DFT results

r2SCAN run on rhombohedral B2 Ca1 Hf1 O6 (R-3) finished: B0 = 125 GPa